Calculations on Mn3VNb2 [P4/mmm] (+3% (110) biaxial strain) with DFT (PBEsol) yield a calculated energy gap of 0.0 eV.